With r2SCAN, we obtain for CaNiRhGe2 in #119 an elastic modulus c11 of 163 GPa, an elastic modulus c12 of 57.1 GPa, an elastic modulus c13 of 82.6 GPa, an elastic modulus c33 of 154 GPa, an elastic modulus c44 of 59.9 GPa and an elastic modulus c66 of 38.0 GPa.

Calculations on Ta4NiP in #97 with r2SCAN yield an elastic modulus c11 of 423 GPa, an elastic modulus c12 of 160 GPa, an elastic modulus c13 of 149 GPa, an elastic modulus c33 of 416 GPa, an elastic modulus c44 of 156 GPa and an elastic modulus c66 of 147 GPa.

Calculations on Ta3NbW in #12 with r2SCAN yield an elastic modulus c11 of 298 GPa, an elastic modulus c12 of 178 GPa, an elastic modulus c13 of 176 GPa, an elastic modulus c22 of 299 GPa, an elastic modulus c23 of 174 GPa and an elastic modulus c33 of 296 GPa.

Calculations on RhPd in R-3m with r2SCAN yield an elastic modulus c11 of 359 GPa, an elastic modulus c12 of 176 GPa, an elastic modulus c13 of 148 GPa, an elastic modulus c33 of 378 GPa, an elastic modulus c44 of 78.2 GPa and an elastic modulus c14 of 27.5 GPa.

With r2SCAN, we obtain for K3BiO3 in #217 an elastic modulus c11 of 54.9 GPa, an elastic modulus c12 of 16.6 GPa and an elastic modulus c44 of 14.0 GPa.

With r2SCAN, we obtain for BeCdSi2P4 in #82 an elastic modulus c16 of 1.1 GPa.

With r2SCAN, we obtain for BiCuSF2 in #63 an elastic modulus c44 of 33.8 GPa, an elastic modulus c55 of 27.2 GPa and an elastic modulus c66 of -0.5 GPa.

With r2SCAN, we obtain for BaPt2Cu3 in #191 an elastic modulus c11 of 141 GPa, an elastic modulus c12 of 78.4 GPa, an elastic modulus c13 of 93.6 GPa, an elastic modulus c33 of 219 GPa and an elastic modulus c44 of 55.1 GPa.

Calculations on La2PBr2 in #164 with r2SCAN+rVV10 yield an elastic modulus c11 of 72.2 GPa, an elastic modulus c12 of 25.0 GPa, an elastic modulus c13 of 15.9 GPa, an elastic modulus c33 of 33.5 GPa, an elastic modulus c44 of 11.0 GPa and an elastic modulus c14 of -1.5 GPa.

With r2SCAN, we obtain for Chevrel-phase DyMo6Se8 an elastic modulus c11 of 111 GPa, an elastic modulus c12 of 48.6 GPa, an elastic modulus c13 of 57.7 GPa, an elastic modulus c33 of 211 GPa, an elastic modulus c44 of 46.9 GPa and an elastic modulus c14 of 12.4 GPa.

Calculations on La2PtO4 in #139 with r2SCAN yield an elastic modulus c11 of 321 GPa, an elastic modulus c12 of 118 GPa, an elastic modulus c13 of 68.4 GPa, an elastic modulus c33 of 188 GPa, an elastic modulus c44 of 38.8 GPa and an elastic modulus c66 of 86.5 GPa.

Calculations on La3Mg3PdAu2 in #189 with r2SCAN yield an elastic modulus c11 of 79.6 GPa, an elastic modulus c12 of 44.8 GPa, an elastic modulus c13 of 57.6 GPa, an elastic modulus c33 of 83.5 GPa and an elastic modulus c44 of 28.3 GPa.

With r2SCAN+rVV10, we obtain for Y3SbS in #63 an elastic modulus c11 of 137 GPa, an elastic modulus c12 of 55.7 GPa, an elastic modulus c13 of 51.4 GPa, an elastic modulus c22 of 94.2 GPa, an elastic modulus c23 of 56.5 GPa and an elastic modulus c33 of 147 GPa.

With r2SCAN, we obtain for Sr2CuIrO6 in I4/m an elastic modulus c11 of 256 GPa, an elastic modulus c12 of 94.9 GPa, an elastic modulus c13 of 102 GPa, an elastic modulus c33 of 168 GPa, an elastic modulus c44 of 43.8 GPa and an elastic modulus c66 of 73.9 GPa.

Calculations on monoclinic double perovskite La2MgHfO6 with r2SCAN yield an elastic modulus c44 of 99.0 GPa, an elastic modulus c55 of 87.4 GPa, an elastic modulus c66 of 73.7 GPa, an elastic modulus c15 of 2.6 GPa, an elastic modulus c25 of 1.7 GPa and an elastic modulus c35 of -6.1 GPa.

With r2SCAN, we obtain for CaLa6In5 in #71 an elastic modulus c44 of 30.0 GPa, an elastic modulus c55 of 2.3 GPa and an elastic modulus c66 of 33.9 GPa.

With r2SCAN, we obtain for Y2Mo4O15 in P21/c an elastic modulus c11 of 75.6 GPa, an elastic modulus c12 of 30.1 GPa, an elastic modulus c13 of 21.0 GPa, an elastic modulus c22 of 109 GPa, an elastic modulus c23 of 47.2 GPa and an elastic modulus c33 of 68.6 GPa.

With r2SCAN, we obtain for V2W2Mo3 in #12 an elastic modulus c11 of 440 GPa, an elastic modulus c12 of 166 GPa, an elastic modulus c13 of 186 GPa, an elastic modulus c22 of 464 GPa, an elastic modulus c23 of 164 GPa and an elastic modulus c33 of 446 GPa.

Calculations on V6IrPt in #200 with r2SCAN yield an elastic modulus c11 of 457 GPa, an elastic modulus c12 of 141 GPa and an elastic modulus c44 of 101 GPa.

With r2SCAN+rVV10, we obtain for C22H28N2O2S2 in #5 an elastic modulus c44 of 5.9 GPa, an elastic modulus c55 of 6.9 GPa, an elastic modulus c66 of 6.2 GPa, an elastic modulus c15 of 3.0 GPa, an elastic modulus c25 of 1.2 GPa and an elastic modulus c35 of 2.8 GPa.

With r2SCAN, we obtain for Mn2FeGe in #216 (remark: elastically unstable) an elastic modulus c11 of 97.2 GPa, an elastic modulus c12 of 108 GPa and an elastic modulus c44 of 112 GPa.

With r2SCAN, we obtain for Fe3Ni in #10 an elastic modulus c11 of 376 GPa, an elastic modulus c12 of 92.7 GPa, an elastic modulus c13 of 83.3 GPa, an elastic modulus c22 of 313 GPa, an elastic modulus c23 of 161 GPa and an elastic modulus c33 of 325 GPa.

Calculations on BaPdO3 in C2/m with r2SCAN yield an elastic modulus c46 of 4.5 GPa.

With r2SCAN, we obtain for SrMn6Ge6 in #65 an elastic modulus c11 of 65.3 GPa, an elastic modulus c12 of 39.0 GPa, an elastic modulus c13 of 41.4 GPa, an elastic modulus c22 of 108 GPa, an elastic modulus c23 of 37.4 GPa and an elastic modulus c33 of 194 GPa.